We ran r2SCAN+rVV10 on MgCd7Te8 [F-43m] and found that its specific heat capacity at 300 K is 0.212 J/(g K).
We ran r²SCAN on Sr6SnO8 [Fm-3m] and found that its specific heat capacity at 300 K is 0.426 J/(g K).
When BaGa2B2O7 [Cmcm] is calculated with r²SCAN, the specific heat capacity at 300 K is 0.484 J/(g K).
When Y4C3 [I-43d] is calculated with r²SCAN, the specific heat capacity at 300 K is 0.385 J/(g K).